Q: What does r2SCAN+rVV10 with HSE06 band edges give for Fddd BaAu2P4(001) on I222 Ag2BaSnSe4(010)?
A: The valence offset (film less substrate) is -0.531 eV and the conduction offset (film less substrate) is -0.637 eV.